According to r2SCAN+rVV10, Ca(N3)2·2H2O (P21/c) has a depth of the monolayer conduction band minimum below the vacuum level of 0.98 eV, a single-layer thickness (outermost atoms, center to center) of 4.22 angstrom, an interlayer d-spacing of the bulk of 5.43 angstrom and a min. interlayer contact length of 1.82 angstrom.
At the r2SCAN+rVV10 level, ordered SnTe0.5S1.5 (C2/m) shows a depth of the monolayer conduction band minimum below the vacuum level of 5.33 eV, a single-layer thickness (outermost atoms, center to center) of 3.72 angstrom, an interlayer d-spacing of the bulk of 6.26 angstrom and a min. interlayer contact length of 3.69 angstrom.